Calculated properties

Task: estimate the r²SCAN result for InV2C in P63/mmc.
Answer: λL (clean limit) 62 nm, coherence length ξ of the defect-free superconductor from r2SCAN, with any correction for spin-orbit interaction 3221 nm, λ⟨ω²⟩ (r2SCAN, with any SOC correction) 519 meV² and logarithmic moment ω_log of the Eliashberg spectral function at the r2SCAN level, after any spin-orbit correction 29.9 meV